Computed values

Calculations on CsPtGa [Cmme] with r2SCAN+rVV10 yield a calculated band gap Eg of 0.00 eV.
With RS-DDH, we obtain for RbKZnTe [F-43m] (in the RbKHgTe lattice) a calculated band gap Eg of 2.47 eV.
With HSE06+D3, we obtain for CdSe [P6222] a calculated band gap Eg of 0.93 eV. Measurements on CdSe (P63mc) find a band gap of 1.75 eV (298 K).
Calculations on Nb5MoCo4 [P4/mmm] (under biaxial strain of -1.5% in the (001) plane) with DFT-LDA yield a calculated band gap Eg of 0.00 eV.
Calculations on HfV9O25 [P-1] with r2SCAN+U yield a calculated band gap Eg of 1.06 eV.
With HSE06 hybrid DFT, we obtain for Sr2Ni2In5Sn [C2] a calculated band gap Eg of 0.00 eV.
With HSE06 hybrid DFT, we obtain for CaMg15Nb32O96 [C2] a calculated band gap Eg of 5.22 eV.
Calculations on RbYTe2 [R3m] (in the CsYTe2 lattice) with B1WC yield a calculated band gap Eg of 2.27 eV.